Calculated properties

Within r2SCAN+rVV10, rhombohedral Ac$_5$SbSe$_4$ (R$\bar{3}$m, No. 166) is found to have a ρ of 8.02 g/cm3, an energy relative to competing phases of 7 meV/atom, a cohesion energy of 5.31 eV per atom and a DOS(E$_F$) of 0.48 per eV per atom.

orthorhombic YBi$_2$O$_3$Cl$_3$ (Pmmn, No. 59) was studied in r2SCAN+D4 (remark: without LO-TO splitting), where its top zone-centre optical mode equals 506 1/cm.